intermetallic LuIn2 (P6/mmm)
functional: HSE06
remark: doubtful: it includes the strain energy of another functional's geometry
formation energy from the elements: -0.40 eV atom⁻¹

C7H3NO6U (P212121)
functional: r²SCAN+rVV10
formation energy from the elements: -1.03 eV atom⁻¹

intermetallic Mg9InSn2 (P4/mmm)
functional: PBEsol
formation energy from the elements: -0.15 eV atom⁻¹

Na2In2GeSe6 (Cc)
functional: r2SCAN
formation energy from the elements: -0.85 eV atom⁻¹

BaMg2Sb2 (I4/mmm)
functional: PBEsol
formation energy from the elements: -0.75 eV atom⁻¹

ordered Mg0.2Zn0.8S (P3m1)
functional: HSE06
formation energy from the elements: -1.08 eV atom⁻¹

GaScGe2O7 (C2)
functional: LDA
remark: doubtful: it includes the strain energy of another functional's geometry
formation energy from the elements: -2.42 eV atom⁻¹

SrPdSb (P-6m2)
functional: PET-OMat-S (machine-learned potential)
formation energy from the elements: -0.90 eV atom⁻¹

magnesium iridium silicide MgIrSi2 (Cmcm)
functional: r2SCAN
formation energy from the elements: -0.56 eV atom⁻¹

palladium boride Pd2B (Pnnm)
functional: r2SCAN
formation energy from the elements: -0.28 eV atom⁻¹

Rb2CdGeO4 (I-4)
functional: PBEsol
formation energy from the elements: -1.63 eV atom⁻¹

Sr2PbTeSe2 (I4/mmm)
functional: r²SCAN+rVV10
formation energy from the elements: -1.71 eV atom⁻¹

delta-FeAl3Si2 (Pbcn)
functional: r²SCAN+rVV10
formation energy from the elements: -0.16 eV atom⁻¹

intermetallic U4Os7Be6 (Im-3m)
functional: r2SCAN
formation energy from the elements: -0.16 eV atom⁻¹

intermetallic Sr3Pt7Al2 (R-3m)
functional: r2SCAN
formation energy from the elements: -1.03 eV atom⁻¹

intermetallic Pt2Sn (I4/mmm)
functional: r2SCAN
formation energy from the elements: -0.41 eV atom⁻¹